Computed values

Formula	Symmetry	Case	Theory	Remark	Result
monoclinic Ta<sub>2</sub>O<sub>5</sub>(100)/orthorhombic PtF<sub>4</sub>(100)	-	-	r²SCAN+rVV10 with HSE06 band edges	-	valence band offset of Ta<sub>2</sub>O<sub>5</sub> with respect to PtF<sub>4</sub> -0.27 eV; conduction band offset of Ta<sub>2</sub>O<sub>5</sub> with respect to PtF<sub>4</sub> 1.11 eV
Sn<sub>2</sub>CdPb<sub>3</sub>Se<sub>6</sub>	#1	neutral Cd antisite on the Pb site (site 3 of 3), 24-atom supercell, referenced to the pure elements	MS1	doubtful: it includes the strain energy of another functional's geometry	formation enthalpy 0.19 eV
hexagonal YGa<sub>2</sub>(10-11)/tetragonal MgAs<sub>4</sub>(101) interface	-	-	r²SCAN+rVV10	-	shortest film–substrate distance 2.39 Å; interfacial dipole energy -0.138 eV
Y4GaSn	C2/c	-	r2SCAN	-	magnon bandwidth 492 meV
CeMoO4Br	Pc	-	r²SCAN+U	-	average Bader charge of Ce 2.22 e; average Bader charge of Mo 2.83 e; average Bader charge of O -1.09 e; average Bader charge of Br -0.70 e
SnTiO<sub>4</sub>	#141	cell parameters taken from HfSnO<sub>4</sub>	BEEF-vdW	-	lowest Γ-point phonon frequency excluding acoustic modes (imaginary reported as negative) -125.5 cm⁻¹
Im-3m K(100) on Pnma TiSi(110)	-	-	r²SCAN+rVV10	-	separation work 0.87 J m-2; shortest film–substrate distance 3.19 Å; work function of K minus that of TiSi -1.88 eV
CaPdIrO6	P-31c	-	r2SCAN	-	highest lattice vibrational frequency 701 cm⁻¹; average phonon frequency 378 cm⁻¹; Debye temp. (from avg. phonon frequency) 724 K; largest phonon band gap 140 cm⁻¹; phonon zero-point energy E<sub>ZP</sub> 70.2 meV/atom; constant-volume specific heat capacity at 298 K 0.384 J g⁻¹ K⁻¹
AuCa<sub>3</sub>	#62	-	r2SCAN	-	bulk modulus K 27 GPa
In<sub>2</sub>CuGeO<sub>6</sub>	#1	-	r2SCAN	-	stiffness coefficient c<sub>24</sub> 24.5 GPa; stiffness coefficient c<sub>25</sub> -2.8 GPa; stiffness coefficient c<sub>26</sub> 1.1 GPa; stiffness coefficient c<sub>34</sub> 14.4 GPa; stiffness coefficient c<sub>35</sub> -9.7 GPa; stiffness coefficient c<sub>36</sub> 4.7 GPa
ThLa<sub>2</sub>S<sub>5</sub>	#62	-	r²SCAN shifted to the HSE06 gap	-	refractive index for 589 nm light polarised parallel to the a-axis 2.82; refractive index n along [010] at λ = 589 nm 2.83; RI at 589 nm (along c) 2.79
ZrCoGe2	P4/nmm	-	r²SCAN+rVV10	-	cell volume per atom 16.0 Å3/atom
Sn<sub>2</sub>GaIn<sub>5</sub>	#55	-	r2SCAN	-	DOS(E<sub>F</sub>) (with SOC) 0.46 per eV per atom
PdBaS<sub>2</sub>O<sub>6</sub>	#15	-	PBEsol	-	lowest Γ-point phonon frequency excluding acoustic modes (imaginary reported as negative) 26.94 cm⁻¹; average ε<sub>∞</sub> 3.651; directionally averaged long-wavelength refractive index 1.911
Cd<sub>2</sub>SeS	#115	-	r2SCAN	-	Debye average elastic wave velocity (v<sub>m</sub>) 1.96 km/s; longitudinal sound velocity along the fastest direction 4.12 km/s; speed of the slowest acoustic mode in its slowest direction 1.31 km/s; acoustic impedance Z (polycrystal) 19.9 MRayl; Cahill minimum thermal conductivity κ<sub>min</sub> at room temperature 0.44 W m-1 K-1
PuHg<sub>2</sub>F<sub>4</sub>	#12	-	r²SCAN+U	-	density of states at the Fermi energy 0.64 per eV per atom
tetragonal Ti2SiPTe2	P-4m2, No. 115	-	r²SCAN+rVV10	-	electronic DOS in a window of about ±0.2 eV centered on the Fermi energy 0.308 states/eV per atom
thortveitite-type indium germanate	-	-	r2SCAN	doubtful: two programs disagree under PBEsol	mean nearest-neighbor separation 1.814 Å
Al<sub>3</sub>Au<sub>2</sub>Sr	#191	-	HSE06	-	cell volume per atom 20.0 Å3/atom
Bi<sub>2</sub>GaPd<sub>3</sub>	#36	-	r2SCAN	-	distance between the nearest palladium and gallium atoms 2.52 Å; distance between the nearest palladium and bismuth atoms 2.78 Å
Bi3Sb2	Cm	-	r²SCAN+rVV10	-	Sb 5p orbital occupancy per atom 3.3; band center ε_5p − E<sub>F</sub> of occupied Sb states -2.73 eV
rhodium triphosphide (RhP<sub>3</sub>)	#204	-	r2SCAN	-	NN P–P separation 2.24 Å; distance between the nearest rhodium and phosphorus atoms 2.35 Å
Zn<sub>7</sub>Ni<sub>5</sub>La	#44	-	r2SCAN	-	bare Drude plasma energy 3.75 eV; smallest principal Drude plasma energy ħω_p 2.44 eV; lowest plasmon energy 13.19 eV; Q<sub>LSP</sub> (−ε′/ε″) at 633 nm 0.31; total solar absorptance of an opaque surface 34 %; luminous transmittance of a 10 nm thick film 24 %
Cd<sub>2</sub>Ge<sub>2</sub>As<sub>3</sub>P	#5	As-site C, 4c site (0.25, 0.26, 0.72)	HSE06	-	(1−/0) thermodynamic transition level above the valence band edge 0.02 eV; (1−/0) thermodynamic transition level below the conduction band edge 0.80 eV